## tetragonal Ba$_2$CuGa$_3$Ge$_4$ in #115, neutral antisite Ge on the Ga sublattice (GeGa) (5-fold site), 30-atom cell
DFT-r2SCAN results
density of states N(E) averaged over approximately E$_F$ ± 0.4 eV: 0.299 states/eV per atom

## V3(PO4)2 in Cmce
r2SCAN+U results
average volume per atom: 10.3 Å³/atom